First-principles data

Hf$_2$ZrPt$_4$Sb$_4$ (space group I$\bar{4}$2m, tetragonal), calculated at 300 K; r2SCAN; median mean free path (MFP) of heat-conducting phonons: 97 nm; median group velocity of heat-carrying phonons: 2.0 km/s; κ-weighted median phonon relaxation time: 38 ps
Ca2LuRuO6 (space group P21/c), at 600 K; r2SCAN; median mean free path (MFP) of heat-conducting phonons: 18 nm; median group velocity of heat-carrying phonons: 3.2 km/s; κ-weighted median phonon relaxation time: 3.7 ps
Sr$_2$Pd$_2$In (space group C2/c, monoclinic), calculated at 300 K; r2SCAN; median mean free path (MFP) of heat-conducting phonons: 15 nm; median group velocity of heat-carrying phonons: 1.7 km/s; κ-weighted median phonon relaxation time: 7.8 ps
Sr2AgBiO6 (space group P21/c), at 600 K; r2SCAN; median mean free path (MFP) of heat-conducting phonons: 16 nm; median group velocity of heat-carrying phonons: 2.3 km/s; κ-weighted median phonon relaxation time: 5.9 ps
Bi$_2$OSe$_2$ (space group Cmc2$_1$, orthorhombic), calculated at 300 K; r2SCAN+rVV10; median mean free path (MFP) of heat-conducting phonons: 13 nm; median group velocity of heat-carrying phonons: 1.5 km/s; κ-weighted median phonon relaxation time: 8.2 ps
LaZnAsSe (space group R$\bar{3}$m, rhombohedral), calculated at 300 K; r2SCAN+rVV10; median mean free path (MFP) of heat-conducting phonons: 30 nm; median group velocity of heat-carrying phonons: 1.7 km/s; κ-weighted median phonon relaxation time: 14 ps
Ba2NiWO6 (space group Fm-3m), at 600 K; r2SCAN+U; median mean free path (MFP) of heat-conducting phonons: 12 nm; median group velocity of heat-carrying phonons: 2.6 km/s; κ-weighted median phonon relaxation time: 4.7 ps
MAX-phase Ti$_2$GaC, calculated at 300 K; r2SCAN; median mean free path (MFP) of heat-conducting phonons: 68 nm; median group velocity of heat-carrying phonons: 4.1 km/s; κ-weighted median phonon relaxation time: 16 ps
HgWO4 (space group C2/c), at 600 K; r2SCAN; median mean free path (MFP) of heat-conducting phonons: 6.3 nm; median group velocity of heat-carrying phonons: 1.8 km/s; κ-weighted median phonon relaxation time: 3.9 ps
KMnAs (space group P4/nmm), at 300 K; r2SCAN+rVV10; median mean free path (MFP) of heat-conducting phonons: 23 nm; median group velocity of heat-carrying phonons: 2.2 km/s; κ-weighted median phonon relaxation time: 10 ps
Rb4MgF6 (space group R-3c), at 300 K; r2SCAN; median mean free path (MFP) of heat-conducting phonons: 11 nm; median group velocity of heat-carrying phonons: 1.9 km/s; κ-weighted median phonon relaxation time: 4.4 ps
CdZn$_3$Se$_4$ (space group Amm2, orthorhombic), calculated at 300 K; r2SCAN+rVV10; median mean free path (MFP) of heat-conducting phonons: 74 nm; median group velocity of heat-carrying phonons: 2.0 km/s; κ-weighted median phonon relaxation time: 37 ps
Ba$_3$Al$_{10}$GeO$_{20}$ (space group C2/m, monoclinic), calculated at 600 K; r2SCAN; median mean free path (MFP) of heat-conducting phonons: 27 nm; median group velocity of heat-carrying phonons: 3.2 km/s; κ-weighted median phonon relaxation time: 7.9 ps
Ca2InAlSe5 (space group Cmc21), at 300 K; r2SCAN+rVV10; median mean free path (MFP) of heat-conducting phonons: 3.9 nm; median group velocity of heat-carrying phonons: 1.5 km/s; κ-weighted median phonon relaxation time: 2.7 ps
VAl$_{10}$ (space group Fd$\bar{3}$m, cubic), calculated at 300 K; r2SCAN; median mean free path (MFP) of heat-conducting phonons: 18 nm; median group velocity of heat-carrying phonons: 3.9 km/s; κ-weighted median phonon relaxation time: 3.9 ps
RbMnSb (space group P4/nmm, tetragonal), calculated at 300 K; r2SCAN+rVV10; median mean free path (MFP) of heat-conducting phonons: 27 nm; median group velocity of heat-carrying phonons: 1.6 km/s; κ-weighted median phonon relaxation time: 16 ps
raspite-type PWO, calculated at 600 K; r2SCAN; median mean free path (MFP) of heat-conducting phonons: 3.2 nm; median group velocity of heat-carrying phonons: 1.6 km/s; κ-weighted median phonon relaxation time: 2.6 ps
La$_2$MgNiO$_6$ (space group R$\bar{3}$, rhombohedral), calculated at 300 K; r2SCAN+U; median mean free path (MFP) of heat-conducting phonons: 3.7 nm; median group velocity of heat-carrying phonons: 2.4 km/s; κ-weighted median phonon relaxation time: 2.2 ps
CrUO$_4$ (chromium uranate) (space group Pbcn, orthorhombic), calculated at 600 K; r2SCAN+U; median mean free path (MFP) of heat-conducting phonons: 27 nm; median group velocity of heat-carrying phonons: 2.5 km/s; κ-weighted median phonon relaxation time: 9.7 ps
stannite Cu$_2$ZnSiTe$_4$, calculated at 600 K; r2SCAN+rVV10; median mean free path (MFP) of heat-conducting phonons: 67 nm; median group velocity of heat-carrying phonons: 2.1 km/s; κ-weighted median phonon relaxation time: 32 ps
Cu$_2$MgO$_4$ (space group I4$_1$/a, tetragonal), calculated at 300 K; r2SCAN; median mean free path (MFP) of heat-conducting phonons: 25 nm; median group velocity of heat-carrying phonons: 3.5 km/s; κ-weighted median phonon relaxation time: 6.0 ps
BaSrCu$_2$O$_4$ (space group Amm2, orthorhombic), calculated at 300 K; r2SCAN; median mean free path (MFP) of heat-conducting phonons: 17 nm; median group velocity of heat-carrying phonons: 2.6 km/s; κ-weighted median phonon relaxation time: 6.7 ps
PrEr$_3$S$_6$ (space group P2$_1$/m, monoclinic), calculated at 300 K; r2SCAN; median mean free path (MFP) of heat-conducting phonons: 40 nm; median group velocity of heat-carrying phonons: 2.2 km/s; κ-weighted median phonon relaxation time: 18 ps
Cu$_3$TaSe$_3$S (space group R3m, rhombohedral), calculated at 600 K; r2SCAN; median mean free path (MFP) of heat-conducting phonons: 48 nm; median group velocity of heat-carrying phonons: 1.9 km/s; κ-weighted median phonon relaxation time: 23 ps